tetragonal InBaNaAs2 in I-4m2 by r²SCAN+rVV10 → conventional cell volume 267.1 Å³, number of formula units Z 2
USiS in P4/nmm by SevenNet-0 (machine-learned potential) → unit cell volume 113.2 Å³, number of formula units Z 2, volume per atom 18.86 Å³
orthorhombic BiZr6Sb2O6 in Fmmm by PBEsol (remark: doubtful: it relaxed to a cell whose proportions differ from the given one's by over 8%) → cell volume (60 atoms) 930.3 Å³
cubic AuScMg2 in F-43m by rev-vdW-DF2 → conventional cell volume 309.2 Å³, number of formula units Z 4, volume per atom 19.33 Å³
trigonal Hg9Te8 in P3m1 by r2SCAN → unit cell volume (Z = 1) 602.8 Å³
cubic Be4Se3O in P-43m by AM05 → conventional cell volume (8 atoms) 111.9 Å³
orthorhombic VTi3C4 in Cmmm by PBEsol → volume of the conventional unit cell (Z = 2) 153.9 Å³
trigonal GeSi4C5 in P3m1 by PBE → unit cell volume 108.3 Å³, number of formula units Z 1
rhombohedral YSbO3 in R-3 by HSE06 → cell volume (hexagonal axes, 30 atoms) 781.8 Å³
orthorhombic CdNa2Se2 in Ibam by r²SCAN+rVV10 → unit-cell volume (20 atoms) 512.6 Å³
monoclinic Si2GeN4 in P2_1/m by PBE → cell volume 158.1 Å³, number of atoms in the cell 14, volume per atom 11.30 Å³
MnS2 in P-3m1 by LDA → cell volume (3 atoms) 44.82 Å³, volume per atom 14.94 Å³